First-principles data

HSE predicts that the (001) surface of Ruddlesden–Popper NaPrTiO4 (terminated by Na over O, from the bulk band edges) (remark: 4f levels left out) has an E_vac − E_VBM of 5.81 eV.
HSE predicts that Y2Ga4ScAlN8 (Amm2) has a computed Eg^dir of 3.146 eV and a median of the optical transition energies of 7.649 eV.
r²SCAN gives SmTiGe (P4/nmm) a main component Vzz of the EFG tensor at Ti of -0.51 ×10²¹ V/m², an EFG asymmetry parameter η at the Ti site of 0.00, an unsigned quadrupole coupling constant (QCC) of Ti of 3.05 MHz, a maximum titanium nuclear quadrupole resonance (NQR) frequency of 0.654 MHz, a main component Vzz of the EFG tensor at Ge of 2.05 ×10²¹ V/m² and an EFG asymmetry parameter η at the Ge site of 0.00.
r²SCAN predicts that Sc4PdPt5 (C2/m) has a modulus of elasticity in shear of 43.6 GPa, an E-modulus of 119 GPa, a ν of 0.36, a calculated density of 11.9 g cm⁻³, a bulk modulus of 140 GPa and an AU of 1.1.
r²SCAN predicts that Sc2MnCo2 (Immm) has an Im ε_inter at ħω = 0.5 eV of 39, an Im ε_inter at ħω = 0.75 eV of 36, an Im ε_inter at ħω = 1 eV of 32, an Im ε_inter at ħω = 1.25 eV of 30, an Im ε_inter at ħω = 1.5 eV of 25 and an Im ε_inter at ħω = 2 eV of 23.
r²SCAN gives BaRh2In3 (Cmcm) a Bader partial charge averaged over Ba sites of 1.21 e, a Bader partial charge averaged over Rh sites of -0.84 e and a Bader partial charge averaged over In sites of 0.16 e.
r²SCAN+rVV10 gives amorphous GeSbSe (atomic ratio Ge:Sb:Se = 44:24:32) (remark: a learned potential made the glass; this method failed its lab check; its conductivities tend to be low) an AF thermal conductivity at 600 K of 0.195 W/(m K).
r²SCAN+rVV10 predicts that ZnInGaSe3S (P1) has a bulk modulus K of 43 GPa.